rubidium vanadium fluoride Rb3VF6 (C2/m)
functional: r2SCAN + SOC
orbital moments (spins along b, V): -0.038 μB
orbital moments (spins along [302], V): -0.039 μB

intermetallic Fe4CuZn4 (I4/mmm)
functional: r2SCAN + SOC
orbital moments (spins along c, Cu): -0.003 μB
orbital moments (spins along a, Cu): 0.000 μB

yttrium iron germanide Y12Fe6Ge (Im-3)
functional: r2SCAN + SOC
orbital moments (spins along a, Y): -0.003 μB
orbital moments (spins along a, Fe): 0.040 μB

intermetallic CoNi2 (Pnma)
functional: r2SCAN + SOC
orbital moments (spins along c, Co): 0.076 μB

cubic double perovskite NbGdBa2O6
functional: r2SCAN + SOC
orbital moments (spins along a, Gd): 0.012 μB

FeRh6Cu (P4/mmm)
functional: r2SCAN + SOC
orbital moments (spins along a, Cu): 0.004 μB

Cr3CoAs4 (P2/m)
functional: r2SCAN + SOC
orbital moments (spins along b, Co): 0.046 μB

CrNi2Pd6 (Fmmm)
functional: r2SCAN + SOC
orbital moments (spins along c, Ni): 0.087 μB
orbital moments (spins along a, Ni): 0.088 μB

HfCoCuGa (F-43m)
functional: r2SCAN + SOC
orbital moments (spins along [1 −1 1], Co): 0.065 μB
orbital moments (spins along [110], Co): 0.073 μB

intermetallic MnCu4 (I4/m)
functional: r2SCAN + SOC
orbital moments (spins along c, Cu): 0.004 μB
orbital moments (spins along a, Cu): 0.004 μB

cobalt palladium oxide CoPd2O6 (P-31m)
functional: r2SCAN + SOC
orbital moments (spins along [−0.01 0 1], Co): 0.013 μB
orbital moments (spins along [120], Co): 0.056 μB

intermetallic WCrNiIr (Pmmm)
functional: r2SCAN + SOC
orbital moments (spins along b, Ni): 0.023 μB
orbital moments (spins along a, Cr): -0.027 μB